Calculated properties

When GaSO3Cl2F [Cm] is calculated with r²SCAN+rVV10, the computed band gap is 4.87 eV. When C16H12Mn3N2O16 [P-1] is calculated with r²SCAN+rVV10, the electrons per atom (filled shells, N 2p) is 3.4, the band centre from the valence band top (filled shells, N 2p) is -5.54 eV, the electrons per atom (filled shells, H 1s) is 0.4, the band centre from the valence band top (filled shells, H 1s) is -7.72 eV, the electrons per atom (filled shells, Mn 3d) is 5.2 and the band centre from the valence band top (filled shells, Mn 3d) is -1.68 eV. When PtLi [Pmmn] (on the lattice of PtPd) is calculated with SCAN+rVV10, the density of states within about 0.2 eV of the Fermi level is 0.596 states/eV per atom and the mean Fermi velocity is 4.217 10⁵ m/s. When Y$_{6}$AlTe$_{2}$(10$\bar{1}$0) [P$\bar{6}$2m] (21.3 Å thick) is calculated with HSE06 (remark: doubtful: it includes the strain energy of another functional's geometry), the surface energy is 0.64 J/m2. We ran PET-OMAD-S (machine-learned potential) on PdTeO$_{4}$ [C2/c] and found that its shear modulus (Hill average) is 21.38 GPa, its Young's modulus (Hill average) is 53.23 GPa, its Poisson's ratio (Hill average) is 0.245, its longitudinal speed of sound in a polycrystal is 3.555 km/s, its transverse speed of sound in a polycrystal is 2.066 km/s and its elastic Debye temperature is 268.2 K. We ran r²SCAN+U on Ba$_{2}$FeWO$_{6}$ [R$\bar{3}$m] and found that its mean Bader charge (Ba) is 1.62 e, its mean Bader charge (Fe) is 1.49 e, its mean Bader charge (W) is 3.12 e and its mean Bader charge (O) is -1.31 e. When InB$_{3}$O$_{6}$ [C2] is calculated with r²SCAN, the static dielectric constant is 5.4. We ran r²SCAN on Zn$_{5}$Al$_{2}$S$_{8}$ [I$\bar{4}$m2] (temperature: 600 K) and found that its frequency below which heat is carried (50%) is 45 cm-1 and its frequency below which heat is carried (90%) is 88 cm-1.